First-principles data

r2SCAN+rVV10 gives a freestanding sheet of Cr1 H2 O2 (Cmc2<sub>1</sub>) (2-layer-thick film) (remark: not the ground state) an energy of cleavage of 0.89 J/m^2.
PBE+D3(BJ) gives a freestanding sheet of gallium(II) sulfide (P-6m2) (thickness 1 layer) an energy of cleavage of 0.30 J/m^2.
PET-OMat-S+D3(BJ) (machine-learned potential) predicts that a sheet of CdPSe3 (R-3) (2 layers) has an energy of cleavage of 0.32 J/m^2.
r2SCAN+D3(BJ) predicts that a freestanding sheet of rhombohedral tungsten disulphide (3-layer-thick film) has an energy of cleavage of 0.48 J/m^2.
PET-OMAD-S+D3(BJ) (machine-learned potential) predicts that a freestanding sheet of Hf1 Se1 Te1 (P2/m) (2-layer-thick film) has an energy of cleavage of 0.78 J/m^2.
PET-MAD-S 1.6+D3(BJ) (machine-learned potential) predicts that a freestanding sheet of 1T-tin(IV) selenide (P-3m1) (2-layer-thick film) has an energy of cleavage of 0.31 J/m^2.
PET-MAD-S 1.6+D3(BJ) (machine-learned potential) gives a freestanding sheet of skippenite (Bi<sub>2</sub>Se<sub>2</sub>Te) (thickness 1 layer) an energy of cleavage of 0.34 J/m^2.
MACE-MPA-0+D3(BJ) (machine-learned potential) gives a sheet of 1T-HfSe2 (P-3m1) (3 layers) an energy of cleavage of 0.49 J/m^2.
PBE+D3(BJ) gives a freestanding sheet of Br1 Cl1 O1 V1 (Imm2) (2-layer-thick film) an energy of cleavage of 0.28 J/m^2.
PBE+D3(BJ) gives a sheet of SnGeSe4 (P2/m) (1 layer) an energy of cleavage of 0.38 J/m^2.
PBE+D3(BJ) predicts that a freestanding sheet of 3R-niobium disulphide (R3m) (3-layer-thick film) has an energy of cleavage of 0.59 J/m^2.
PBE+D3(BJ) gives a freestanding sheet of As1 P2 Sb1 (P1) (thickness 1 layer) an energy of cleavage of 0.68 J/m^2.
MACE-MPA-0+D3(BJ) (machine-learned potential) gives a freestanding sheet of Ge1 S1 Se1 (P3m1) (thickness 1 layer) an energy of cleavage of 0.47 J/m^2.
PBE+D3(BJ) predicts that a freestanding sheet of massicot (lead monoxide) (2-layer-thick film) has an energy of cleavage of 0.41 J/m^2.
PET-OMat-S+D3(BJ) (machine-learned potential) gives a freestanding sheet of ordered In<sub>0.5</sub>Ga<sub>0.5</sub>Se (P-3m1) (3-layer-thick film) an energy of cleavage of 0.31 J/m^2.
LDA gives a freestanding sheet of rhombohedral graphite (carbon) (4-layer-thick film) an energy of cleavage of 0.15 J/m^2.